Simulation summary

- TiN on top of HfSiO4: DFT (r2SCAN) (remark: a learned potential made the glass; this method failed a lab check: effective work function on HfO₂) EWF 3.86 eV